Computed values

[HSE06] AgSn2 [Pnnm] (remark: without LO-TO splitting): highest-frequency Γ mode without LO–TO splitting = 170 cm-1
[rev-vdW-DF2] Zr2TiS6 [P-31m, no. 162] (remark: without LO-TO splitting): highest-frequency Γ mode without LO–TO splitting = 333 cm-1
[r2SCAN] Pd3CuAu2In6 [R-3, no. 148] (remark: without LO-TO splitting): highest-frequency Γ mode without LO–TO splitting = 202 cm-1
[PET-MAD-S 1.6+D3(BJ) (machine-learned potential)] Zn6Te5S [Cm, no. 8] (remark: without LO-TO splitting): highest-frequency Γ mode without LO–TO splitting = 286 cm-1
[CHGNet 0.3.0 (machine-learned potential)] elemental silicon (Si) [C2/m, no. 12] (remark: without LO-TO splitting): highest-frequency Γ mode without LO–TO splitting = 422 cm-1 [lab value: Si (Fd-3m): highest zone-centre phonon 520 cm⁻¹ (Raman scattering)]
[PET-OMAD-S (machine-learned potential)] Au3BiSe4 [C2/m, no. 12], at the lattice parameters of Ag3BiSe4 (remark: without LO-TO splitting): highest-frequency Γ mode without LO–TO splitting = 211 cm-1
[rVV10] CH3N3O2S [P-1], at 1.5 GPa (remark: without LO-TO splitting): highest-frequency Γ mode without LO–TO splitting = 3107 cm-1
[r²SCAN+U] KMnPO4 [P-1] (remark: without LO-TO splitting): highest-frequency Γ mode without LO–TO splitting = 1096 cm-1